Simulation summary

At the DFT-r2SCAN level, Mg$_6$Ge$_2$Si (#71) (calculated at 300 K) shows a phonon thermal conductivity in the a direction inside one 100 nm grain of 5.0 W/m-K, a lattice thermal conductivity along the b axis within a single 100 nm grain of 4.8 W/m-K and an intragranular κ$_{lat}$ along the c axis (grain size 100 nm) of 4.0 W/m-K.
At the DFT-r2SCAN level, Cs2Am3O6 (C2/m) shows an absolute local spin moment on Am including SOC of 4.99 μB and a total spin moment (SOC included) of 16.49 μB per formula unit.
According to DFT-r2SCAN, a Co$_{Mo}^{×}$ center (site 1 of 2) in MoRuRhCo (#6) (32-atom host supercell, chemical potentials taken from the elemental phases) (remark: doubtful: the cells may be in different spin or electronic states, so their differences needn't come from the stated change) has an E$_{form}$ of 0.35 eV.
According to r2SCAN+rVV10, Ca$_6$Sb$_3$O$_2$ (#139) has a ΔE$_f$ of -1.91 eV per atom.
According to r2SCAN+U, CrVW2O8 (Cmmm) has an electron DOS mass m$_{de}$ of 1.4 m_e, a N$_c$ at 300 K of 4.4e+19 per cm³, an energy separation to the next conduction band of the same spin of 0.60 eV, a separation between the spin-up and spin-down conduction band minima of 1.05 eV, a hole eff. mass of 1.5 m_e and a hole DOS effective mass of 1.1 m_e.
At the DFT-r2SCAN level, Li$_6$ReO$_6$ (#2) shows a principal component of the electric field gradient at the rhenium site of 8.45 ×10²¹ V/m², a rhenium electric field gradient (EFG) asymmetry parameter of 0.26, a Re NQCC (absolute value) of 396 MHz and a highest Re NQR frequency of 117 MHz.
At the DFT-r2SCAN level, RhSn$_2$ (#64) (calculated at 300 K) shows a median mean free path Λ of thermal energy carriers of 28 nm, a median group speed of heat-conducting phonon modes of 2.2 km s⁻¹ and a κ-weighted median phonon relaxation time of 9.8 ps.
According to DFT-r2SCAN, Ti$_4$FeCo$_3$ (#123) has a ⟨q$_{Bader}$⟩(Ti) of 1.31 e, a ⟨q$_{Bader}$⟩(Fe) of -1.29 e and a ⟨q$_{Bader}$⟩(Co) of -1.31 e.
According to r2SCAN+rVV10, KScSn2Br8 (P2/m) has a principal component of the electric field gradient at the potassium site of -1.02 ×10²¹ V/m², a potassium electric field gradient (EFG) asymmetry parameter of 0.33, a K NQCC (absolute value) of 1.49 MHz, a highest K NQR frequency of 0.757 MHz, a principal component of the electric field gradient at the scandium site of -0.34 ×10²¹ V/m² and a scandium electric field gradient (EFG) asymmetry parameter of 0.01.
At the r2SCAN with spin–orbit coupling level, electrons in CaAu2GeSe4 (I222) shows a thermopower at 900 K for a doping level of 1e+18 cm⁻³ of -597 uV/K, a thermopower at 900 K for a doping level of 1e+19 cm⁻³ of -406 uV/K, a thermopower at 900 K for a doping level of 1e+20 cm⁻³ of -218 uV/K and a thermopower at 900 K for a doping level of 1e+21 cm⁻³ of -85 uV/K.
According to r2SCAN+D4, CuScI$_4$ (#12) has an elastic shear modulus of 10 GPa and a Young's modulus of 25 GPa.
According to r2SCAN+rVV10, Mg(NH$_3$)$_2$Br$_2$ (#62) has a principal component of the electric field gradient at the magnesium site of -3.72 ×10²¹ V/m², a magnesium electric field gradient (EFG) asymmetry parameter of 0.04, a Mg NQCC (absolute value) of 17.9 MHz, a highest Mg NQR frequency of 5.37 MHz, a principal component of the electric field gradient at the bromine site of -8.79 ×10²¹ V/m² and a bromine electric field gradient (EFG) asymmetry parameter of 0.20.